First-principles data

At the r²SCAN level, KNa₂BO₃ (space group #59) shows a field gradient Vzz (K) of -3.98 ×10²¹ V/m², a field gradient's asymmetry (K) of 0.03, a quadrupole coupling size (K) of 5.80 MHz, a highest NQR line (K) of 2.90 MHz, a field gradient Vzz (Na) of 0.84 ×10²¹ V/m² and a field gradient's asymmetry (Na) of 0.54.

According to r2SCAN+rVV10, ordered YSb₀.₅As₀.₅ (space group #194) has a volume of 27 Å³/atom.